{"compound": "K₂TaNbO₆", "space_group": "Fm3̄m", "method": "r2SCAN+D3(BJ)-ATM", "cell volume V [Å³]": 506.8, "number of formula units Z": 4}
{"compound": "iridium ditelluride", "space_group": "C2/m", "method": "r²SCAN", "conventional cell volume [Å³]": 436.5, "number of formula units Z": 6}
{"compound": "Hg2Zn2As2BrCl", "space_group": "P3m1", "method": "PET-OMAD-S (machine-learned potential)", "volume of the conventional unit cell [Å³]": 209.4, "number of formula units Z": 1, "volume per atom [Å³]": 26.17}
{"compound": "Sr₂Mg₂ZnAu₃Ga₄", "space_group": "Cm", "method": "MACE-MPA-0 (machine-learned potential)", "conventional cell volume (24 atoms) [Å³]": 520.3}